DFT results

B2 W₀.₅Mo₀.₅ (Pm3̄m, no. 221) by PBEsol → electron-phonon interaction constant lambda 0.355, average distance an electron travels between collisions at 300 K 14.19 nm
Fe-Co-Ir compound Fe₂CoIr (P4/mmm, no. 123) by r2SCAN → mass per unit volume 12.01 g cm⁻³, ΔE vs. competing phases 21 meV atom⁻¹, cohesive energy 5.48 eV per atom, DOS at the Fermi level 0.67 per eV per atom
Y-Ni-Al compound YNi₂Al₃ (Cmcm, no. 63) by r2SCAN → magnetic moment per atom 0.00 Bohr magnetons per atom
bismuth indium selenide (BiInSe₃) (R3m, no. 160) by HSE06+D3 → calculated minimum direct band gap 1.12 eV, mass per unit volume 7.28 g cm⁻³, ΔE vs. competing phases -4 meV atom⁻¹